Calculations on Al1 P1 S4 (space group I222) (T = 300 K) with r2SCAN+rVV10 yield a frequency below which heat is carried in 100 nm grains (50%) of 165 cm-1 and a frequency below which heat is carried in 100 nm grains (90%) of 314 cm-1.

Calculations on O2 Ta1 (space group Pbca) (T = 600 K) with DFT (r2SCAN) yield a frequency below which heat is carried in 100 nm grains (50%) of 82 cm-1 and a frequency below which heat is carried in 100 nm grains (90%) of 304 cm-1.

With DFT (r2SCAN), we obtain for Bi1 Dy1 Pd1 (space group F4̄3m) (T = 600 K) a frequency below which heat is carried in 100 nm grains (50%) of 62 cm-1 and a frequency below which heat is carried in 100 nm grains (90%) of 112 cm-1.

With r2SCAN+U+rVV10, we obtain for Cl3 Fe1 (space group P312) (T = 600 K) a frequency below which heat is carried in 100 nm grains (50%) of 51 cm-1 and a frequency below which heat is carried in 100 nm grains (90%) of 126 cm-1.

With r2SCAN+rVV10, we obtain for Cu1 In5 Te8 (space group P4̄2m) (T = 300 K) a frequency below which heat is carried in 100 nm grains (50%) of 32 cm-1 and a frequency below which heat is carried in 100 nm grains (90%) of 57 cm-1.

With DFT (r2SCAN), we obtain for H2 Li1 O3 P1 (space group Pna2₁) (T = 300 K) a frequency below which heat is carried in 100 nm grains (90%) of 192 cm-1.

Calculations on N3 W1 Y1 (space group Cmcm) (T = 600 K) with DFT (r2SCAN) yield a frequency below which heat is carried in 100 nm grains (50%) of 96 cm-1 and a frequency below which heat is carried in 100 nm grains (90%) of 390 cm-1.

Calculations on Bi2 Hf3 Ni4 Sb2 (space group I4̄2m) (T = 300 K) with DFT (r2SCAN) yield a frequency below which heat is carried in 100 nm grains (50%) of 56 cm-1 and a frequency below which heat is carried in 100 nm grains (90%) of 121 cm-1.

With DFT (r2SCAN), we obtain for Cu2 Np1 S4 Tl2 (space group C2/m) (T = 300 K) a frequency below which heat is carried in 100 nm grains (50%) of 40 cm-1 and a frequency below which heat is carried in 100 nm grains (90%) of 229 cm-1.

With DFT (r2SCAN), we obtain for O12 P4 Rb1 Sm1 (space group C2/c) (T = 300 K) a frequency below which heat is carried in 100 nm grains (50%) of 56 cm-1 and a frequency below which heat is carried in 100 nm grains (90%) of 398 cm-1.

With r2SCAN+U, we obtain for MnCrAsO6 (space group P42nm) (at 300 K) a frequency below which heat is carried in 100 nm grains (50%) of 160 cm-1 and a frequency below which heat is carried in 100 nm grains (90%) of 322 cm-1.

With r2SCAN+rVV10, we obtain for Ca1 H1 I1 (space group P4/nmm) (T = 600 K) a frequency below which heat is carried in 100 nm grains (50%) of 47 cm-1 and a frequency below which heat is carried in 100 nm grains (90%) of 159 cm-1.

Calculations on Sr5Te4Se (space group I4/mmm) (at 600 K) with r2SCAN+rVV10 yield a frequency below which heat is carried in 100 nm grains (50%) of 59 cm-1 and a frequency below which heat is carried in 100 nm grains (90%) of 98 cm-1.

With DFT (r2SCAN), we obtain for Cu1 Ho2 O14 S2 Te2 (space group P1̄) (T = 300 K) a frequency below which heat is carried in 100 nm grains (50%) of 53 cm-1 and a frequency below which heat is carried in 100 nm grains (90%) of 264 cm-1.

Calculations on Be1 Mg1 P4 Si2 (space group I4̄) (T = 300 K) with DFT (r2SCAN) yield a frequency below which heat is carried in 100 nm grains (50%) of 120 cm-1 and a frequency below which heat is carried in 100 nm grains (90%) of 239 cm-1.

With DFT (r2SCAN), we obtain for N8 Si6 Sr1 (space group Imm2) (T = 600 K) a frequency below which heat is carried in 100 nm grains (50%) of 272 cm-1 and a frequency below which heat is carried in 100 nm grains (90%) of 539 cm-1.